Simulation summary

Q: What does DFT-r2SCAN give for HfZrFe2 in P4/mmm, no. 123?
A: The states at the Fermi level per eV per atom of its element (Hf 5d) is 0.25, the states at the Fermi level per eV per atom of its element (Zr 4d) is 0.25 and the states at the Fermi level per eV per atom of its element (Fe 3d) is 0.33.

Q: What does DFT-r2SCAN give for Sc6Fe2Rh in Immm, no. 71?
A: The states at the Fermi level per eV per atom of its element (Sc 3d) is 0.80, the states at the Fermi level per eV per atom of its element (Fe 3d) is 0.62 and the states at the Fermi level per eV per atom of its element (Rh 4d) is 0.15.

Q: What does DFT-r2SCAN give for SrPtSbO6 in P312, no. 149?
A: The states at the Fermi level per eV per atom of its element (Sr 4d) is 0.053, the states at the Fermi level per eV per atom of its element (Pt 5d) is 1.72, the states at the Fermi level per eV per atom of its element (Sb 5s) is 0.015, the states at the Fermi level per eV per atom of its element (Sb 5p) is 0.041 and the states at the Fermi level per eV per atom of its element (O 2p) is 0.52.

Task: estimate the DFT-r2SCAN result for LaNiRhGaSn in P4/nmm, no. 129.
Answer: states at the Fermi level per eV per atom of its element (Sn 5s) 0.042 and states at the Fermi level per eV per atom of its element (Sn 5p) 0.59

Task: estimate the DFT-r2SCAN result for TiMnSn in P63/mmc.
Answer: states at the Fermi level per eV per atom of its element (Ti 3d) 0.88, states at the Fermi level per eV per atom of its element (Mn 3d) 0.50, states at the Fermi level per eV per atom of its element (Sn 5s) 0.023 and states at the Fermi level per eV per atom of its element (Sn 5p) 0.23

Task: estimate the DFT-r2SCAN result for Ca2LaPt2 in P21/m, no. 11.
Answer: states at the Fermi level per eV per atom of its element (Ca 3d) 0.33, states at the Fermi level per eV per atom of its element (La 5d) 0.74, states at the Fermi level per eV per atom of its element (La 4f) 0.060 and states at the Fermi level per eV per atom of its element (Pt 5d) 0.082

Q: What does DFT-r2SCAN give for Pd5AuAs in P4/mmm, no. 123?
A: The states at the Fermi level per eV per atom of its element (Pd 4d) is 0.35, the states at the Fermi level per eV per atom of its element (Au 5d) is 0.16, the states at the Fermi level per eV per atom of its element (As 4s) is 0.11 and the states at the Fermi level per eV per atom of its element (As 4p) is 0.37.

Task: estimate the DFT-r2SCAN result for Sr6Zn5Ga in Cmmm, no. 65.
Answer: states at the Fermi level per eV per atom of its element (Sr 4d) 0.69, states at the Fermi level per eV per atom of its element (Zn 3d) 0.005, states at the Fermi level per eV per atom of its element (Ga 4s) 0.040 and states at the Fermi level per eV per atom of its element (Ga 4p) 1.15

Q: What does DFT-r2SCAN give for Ta2W3Mo2 in R-3m?
A: The states at the Fermi level per eV per atom of its element (Ta 5d) is 0.34, the states at the Fermi level per eV per atom of its element (W 5d) is 0.30 and the states at the Fermi level per eV per atom of its element (Mo 4d) is 0.29.

Task: estimate the DFT-r2SCAN result for Ba2RhC2 in P-3m1, no. 164.
Answer: states at the Fermi level per eV per atom of its element (Ba 5d) 1.16, states at the Fermi level per eV per atom of its element (Rh 4d) 0.34 and states at the Fermi level per eV per atom of its element (C 2p) 0.24

Task: estimate the DFT-r2SCAN result for HfZr2C3 in P-3m1.
Answer: states at the Fermi level per eV per atom of its element (Hf 5d) 0.071, states at the Fermi level per eV per atom of its element (Zr 4d) 0.083 and states at the Fermi level per eV per atom of its element (C 2p) 0.16

Task: estimate the DFT-r2SCAN result for ZrFeAs in Pnma, no. 62.
Answer: states at the Fermi level per eV per atom of its element (Zr 4d) 0.42, states at the Fermi level per eV per atom of its element (Fe 3d) 0.49, states at the Fermi level per eV per atom of its element (As 4s) 0.007 and states at the Fermi level per eV per atom of its element (As 4p) 0.050

Task: estimate the DFT-r2SCAN result for Rh2PdSi2 in P4/mbm, no. 127.
Answer: states at the Fermi level per eV per atom of its element (Rh 4d) 0.42, states at the Fermi level per eV per atom of its element (Pd 4d) 0.32 and states at the Fermi level per eV per atom of its element (Si 3p) 0.25

Task: estimate the DFT-r2SCAN result for VFeRuZn in F-43m, no. 216.
Answer: states at the Fermi level per eV per atom of its element (V 3d) 0.46, states at the Fermi level per eV per atom of its element (Fe 3d) 1.76, states at the Fermi level per eV per atom of its element (Ru 4d) 0.68 and states at the Fermi level per eV per atom of its element (Zn 3d) 0.031

Task: estimate the DFT-r2SCAN result for NiB4 in Cm, no. 8.
Answer: states at the Fermi level per eV per atom of its element (Ni 3d) 0.50 and states at the Fermi level per eV per atom of its element (B 2p) 0.094

Task: estimate the r2SCAN+rVV10 result for La8GeP3Te4 in R-3m, no. 166.
Answer: states at the Fermi level per eV per atom of its element (La 5d) 0.65, states at the Fermi level per eV per atom of its element (La 4f) 0.084, states at the Fermi level per eV per atom of its element (Ge 4s) 0.002, states at the Fermi level per eV per atom of its element (Ge 4p) 0.14, states at the Fermi level per eV per atom of its element (P 3p) 0.057 and states at the Fermi level per eV per atom of its element (Te 5s) 0.002

Task: estimate the DFT-r2SCAN result for Y6FeGe2 in P-62m, no. 189.
Answer: states at the Fermi level per eV per atom of its element (Y 4d) 0.53, states at the Fermi level per eV per atom of its element (Fe 3d) 0.27, states at the Fermi level per eV per atom of its element (Ge 4s) 0.008 and states at the Fermi level per eV per atom of its element (Ge 4p) 0.15

Task: estimate the DFT-r2SCAN result for ZrTaGaC in P-6m2, no. 187.
Answer: states at the Fermi level per eV per atom of its element (Zr 4d) 0.67, states at the Fermi level per eV per atom of its element (Ta 5d) 0.41, states at the Fermi level per eV per atom of its element (Ga 4s) 0.014, states at the Fermi level per eV per atom of its element (Ga 4p) 0.18 and states at the Fermi level per eV per atom of its element (C 2p) 0.047

Q: What does DFT-r2SCAN give for Sc3Ni4Zn in R-3m, no. 166?
A: The states at the Fermi level per eV per atom of its element (Sc 3d) is 0.59, the states at the Fermi level per eV per atom of its element (Ni 3d) is 0.50 and the states at the Fermi level per eV per atom of its element (Zn 3d) is 0.010.

Task: estimate the r2SCAN+rVV10 result for Y6SnSe4 in Cmcm.
Answer: states at the Fermi level per eV per atom of its element (Y 4d) 0.89, states at the Fermi level per eV per atom of its element (Sn 5s) 0.012, states at the Fermi level per eV per atom of its element (Sn 5p) 0.11 and states at the Fermi level per eV per atom of its element (Se 4p) 0.074

Q: What does DFT-r2SCAN give for LaCo4Ga in P6/mmm?
A: The states at the Fermi level per eV per atom of its element (La 5d) is 0.52, the states at the Fermi level per eV per atom of its element (La 4f) is 0.073, the states at the Fermi level per eV per atom of its element (Co 3d) is 0.71, the states at the Fermi level per eV per atom of its element (Ga 4s) is 0.037 and the states at the Fermi level per eV per atom of its element (Ga 4p) is 0.40.

Task: estimate the r2SCAN+rVV10 result for Mg6Sb5 in R-3c, no. 167.
Answer: states at the Fermi level per eV per atom of its element (Sb 5s) 0.006 and states at the Fermi level per eV per atom of its element (Sb 5p) 1.19

Task: estimate the DFT-r2SCAN result for Hf2Pd9Sb in P4/mmm.
Answer: states at the Fermi level per eV per atom of its element (Hf 5d) 0.21, states at the Fermi level per eV per atom of its element (Pd 4d) 0.16, states at the Fermi level per eV per atom of its element (Sb 5s) 0.021 and states at the Fermi level per eV per atom of its element (Sb 5p) 1.00

Q: What does DFT-r2SCAN give for La3IrAl3Ge2 in P-62m, no. 189?
A: The states at the Fermi level per eV per atom of its element (La 5d) is 0.47, the states at the Fermi level per eV per atom of its element (La 4f) is 0.045, the states at the Fermi level per eV per atom of its element (Ir 5d) is 0.19, the states at the Fermi level per eV per atom of its element (Al 3p) is 0.14, the states at the Fermi level per eV per atom of its element (Ge 4s) is 0.008 and the states at the Fermi level per eV per atom of its element (Ge 4p) is 0.071.